Compound, Space group, Case, Functional, Result
Gd3Pt2In3, "P-62m, hexagonal", -, r²SCAN, energy above hull 26 meV/atom; cohesive energy 4.78 eV/atom; states at Fermi level 0.57 per eV per atom; unenhanced Sommerfeld coefficient 10.80 mJ/(mol K²); density 10.51 g/cm³; formation energy with spin-orbit coupling -0.935 eV/atom
W2MoVTe8, P3m1, +0.75% biaxial strain in the (0001) plane, PBEsol+DMFT, electronic heat capacity coefficient γ 21.06 mJ/(mol K²)
TiMo5Ga2, "P-4m2, tetragonal", -, r²SCAN, energy above hull 5 meV/atom; cohesive energy 5.06 eV/atom; states at Fermi level 0.55 per eV per atom; unenhanced Sommerfeld coefficient 10.32 mJ/(mol K²); density 9.14 g/cm³
Rb4Np3S10, I4/mmm, -, r2SCAN+rVV10, energy above hull 120 meV/atom; cohesive energy 4.33 eV/atom; states at Fermi level 0.38 per eV per atom; unenhanced Sommerfeld coefficient 15.3 mJ/(mol K²); density 4.64 g/cm³; formation energy with spin-orbit coupling -1.475 eV/atom
BaNiGe3, "I4mm, tetragonal", -, PBEsol+DMFT, electronic heat capacity coefficient γ 4.820 mJ/(mol K²)
TiWCo4Ni2, Pmm2, -, PBEsol+DMFT, electronic heat capacity coefficient γ 34.504 mJ/(mol K²)
rutile vanadium dioxide (VO2), -, -, PBEsol+DMFT, electronic heat capacity coefficient γ 20.586 mJ/(mol K²)
ErTiSi, P4/nmm, -, PBEsol+DMFT, electronic heat capacity coefficient γ 8.010 mJ/(mol K²)
Rh4PdPt3, "C2/m, monoclinic", -, r²SCAN, energy above hull 39 meV/atom; cohesive energy 5.35 eV/atom; states at Fermi level 1.66 per eV per atom; unenhanced Sommerfeld coefficient 31.20 mJ/(mol K²); density 15.85 g/cm³; formation energy with spin-orbit coupling 0.001 eV/atom
SrRu2O6, "P-31m, trigonal", -, PBEsol+DMFT, electronic heat capacity coefficient γ 9.783 mJ/(mol K²)
Ti5Si4, "Pnma, orthorhombic", -, r²SCAN, vibrational entropy (50 K) 5.4 J/(mol K); vibrational entropy (100 K) 35.1 J/(mol K); vibrational entropy (200 K) 118.8 J/(mol K); vibrational entropy (298 K) 189.9 J/(mol K); vibrational entropy (600 K) 333.9 J/(mol K); vibrational entropy (1000 K) 445.5 J/(mol K)
Rh2VAl, "Fm-3m, cubic", -, PBEsol+DMFT, electronic heat capacity coefficient γ 29.640 mJ/(mol K²)